{"formula": "CrSi2 (chromium silicide)", "sg": "Fddd, No. 70", "xc": "DFT-r2SCAN", "volume of the conventional unit cell (Z = 8) [Å³]": 277.4}
{"formula": "Ir-Zn compound IrZn6", "sg": "Fm-3m, No. 225", "xc": "vdW-DF-cx", "cell volume [Å³]": 415.9, "number of formula units Z": 4}
{"formula": "Cs3Sm2TbS6 (cesium samarium terbium sulfide)", "sg": "C2/m, No. 12", "xc": "r2SCAN+rVV10", "unit cell volume (24 atoms) [Å³]": 709.7}
{"formula": "LiZn3BO5", "sg": "P1, No. 1", "xc": "DFT-r2SCAN", "unit-cell volume (10 atoms) [Å³]": 98.20, "volume per atom [Å³]": 9.820}
{"formula": "Sr2HfPbO6 (strontium hafnium lead oxide)", "sg": "C2/m, No. 12", "xc": "DFT-r2SCAN", "cell volume [Å³]": 283.3, "number of atoms in the cell": 20, "volume per atom [Å³]": 14.17}
{"formula": "Al3PAs2", "sg": "P3m1, No. 156", "xc": "PET-OMAD-S+D3(BJ) (machine-learned potential)", "volume of the conventional unit cell (6 atoms) [Å³]": 128.7}
{"formula": "Ti-Al compound Ti3Al4", "sg": "C2/m, No. 12", "xc": "DFT-PBE", "cell volume (Z = 2) [Å³]": 228.5, "volume per atom [Å³]": 16.32}
{"formula": "Zn3FeO4 (zinc iron oxide)", "sg": "Pmc2_1, No. 26", "xc": "r2SCAN+U", "volume of the unit cell [Å³]": 192.0, "number of formula units Z": 2, "volume per atom [Å³]": 12.00}
{"formula": "CaMgIn4O8 (calcium magnesium indium oxide)", "sg": "Pm, No. 6", "xc": "vdW-DF3-opt2", "remark": "doubtful: it relaxed to a cell whose proportions differ from the given one's by over 8%", "cell volume V (Z = 1) [Å³]": 192.1}
{"formula": "Na4HoSc3Se8", "sg": "R-3m", "xc": "DFT-r2SCAN", "unit cell volume (hexagonal axes) [Å³]": 1131, "number of formula units Z": 3}
{"formula": "BeGeF4", "sg": "P2_1, No. 4", "xc": "DFT-r2SCAN", "cell volume [Å³]": 160.7, "number of formula units Z": 2, "volume per atom [Å³]": 13.39}
{"formula": "Fe15CoP64 (iron cobalt phosphide)", "sg": "C2, No. 5", "xc": "DFT-r2SCAN", "unit-cell volume (Z = 2) [Å³]": 2256}
{"formula": "BaSrMgTe3 (barium strontium magnesium telluride)", "sg": "Cmcm, No. 63", "xc": "DFT-PBEsol", "volume of the unit cell [Å³]": 848.8, "number of atoms in the cell": 24}
{"formula": "Sb2STe2", "sg": "P2/m", "xc": "HSE06+D3(BJ)", "cell volume [Å³]": 279.8, "number of atoms in the cell": 10, "volume per atom [Å³]": 27.98}
{"formula": "AgIn3Sb2Te2", "sg": "Cmm2", "xc": "r2SCAN+rVV10", "conventional cell volume [Å³]": 546.4, "number of formula units Z": 2}
{"formula": "MgSi2As2Br2", "sg": "R-3m", "xc": "r2SCAN+rVV10", "unit cell volume (hexagonal axes) [Å³]": 512.2, "number of formula units Z": 3, "volume per atom [Å³]": 24.39}
{"formula": "TaWCN", "sg": "R3m, No. 160", "xc": "MACE-MPA-0 (machine-learned potential)", "unit cell volume (hexagonal axes, 12 atoms) [Å³]": 128.0, "volume per atom [Å³]": 10.67}
{"formula": "rutile RuO2", "xc": "DFT-HSE06", "volume of the unit cell [Å³]": 61.40, "number of atoms in the cell": 6}
{"formula": "CsMgH3", "sg": "R-3m", "xc": "r2SCAN+SOC", "volume of the unit cell (hexagonal axes, Z = 9) [Å³]": 748.4}
{"formula": "CsB3O5", "sg": "Fdd2, No. 43", "xc": "DFT-r2SCAN", "unit cell volume (72 atoms) [Å³]": 1044}
{"formula": "MoRuNiSi3 (molybdenum ruthenium nickel silicide)", "sg": "R3m, No. 160", "xc": "MACE-MPA-0 (machine-learned potential)", "unit cell volume (hexagonal axes) [Å³]": 270.3, "number of atoms in the cell": 18, "volume per atom [Å³]": 15.02}
{"formula": "BiSbTe3", "sg": "R3m", "xc": "PBE+D3(BJ)", "cell volume V (hexagonal axes) [Å³]": 487.9, "number of formula units Z": 3, "volume per atom [Å³]": 32.53}
{"formula": "Nb-Mo-Pd compound Nb6MoPd", "sg": "Cmmm, No. 65", "xc": "PET-OMAD-S (machine-learned potential)", "unit-cell volume (Z = 2) [Å³]": 269.9}
{"formula": "ReNClF5", "sg": "P2_1/m, No. 11", "xc": "r2SCAN+rVV10", "unit-cell volume (Z = 2) [Å³]": 245.0, "volume per atom [Å³]": 15.31}